Simulation summary

Task: estimate the r²SCAN+rVV10 result for C4H14Cl2N2OV (C2/c).
Answer: heat of formation -0.5 eV per atom

Task: estimate the MACE-MPA-0+D3(BJ) (machine-learned potential) result for BaMgO2 (P4/nmm).
Answer: heat of formation -2.8 eV per atom